crystal  space group  method  result
trigonal Br6GePb2  P-31m, no. 162  HSE06  computed least direct gap 2.96 eV; computed band gap with spin-orbit coupling 2.61 eV; computed least direct gap with spin-orbit coupling 2.61 eV
monoclinic ordered YAgTe1.5Se0.5  Cm, no. 8  HSE06  computed least direct gap 1.30 eV; computed band gap with spin-orbit coupling 1.23 eV; computed least direct gap with spin-orbit coupling 1.23 eV
monoclinic Ca3Ge2MgO14Te2  C2/m, no. 12  HSE06  computed least direct gap 4.13 eV; density 5.07 g/cm³; energy above competing phases 56 meV/atom
cubic AcF6Fr2Na  Fm-3m, no. 225  HSE06  computed least direct gap 8.00 eV; computed band gap with spin-orbit coupling 7.48 eV; computed least direct gap with spin-orbit coupling 7.64 eV